The point defect V(Al) in CuZn2AlS4 [I-42m, no. 121] was studied in r2SCAN with HSE06 band edges, where its E_rel (e⁻ capture at q = -1) equals 0.13 eV and its full width at half maximum of the emission band at 300 K for electron capture at charge -1 equals 0.19 eV.
A substitutional vanadium impurity at the Nb site in scheelite-type DyNbO4 was studied in r2SCAN with HSE06 band edges (remark: further charges may be stable), where its Franck–Condon relaxation energy on hole trapping by the -1 charge state equals 1.08 eV, its average phonon energy for hole capture in charge state -1 equals 75 meV and its luminescence band width at 300 K for capture of a hole by the defect with charge -1 equals 0.71 eV.